Computed values

Au5GaAl (Imma) by r2SCAN → volume 18.6 A^3/atom
FrCmCl4 (P-1) by r²SCAN+rVV10 → volume 31.4 A^3/atom
V2Re7 (P-3m1), ε_biax = -2.4% in the (0001) plane by PBEsol → volume 13.9 A^3/atom
TiSnO4 (Pca21), superlattice with a 2 + 2 repeat by PET-OMat-S (machine-learned potential) → volume 11.4 A^3/atom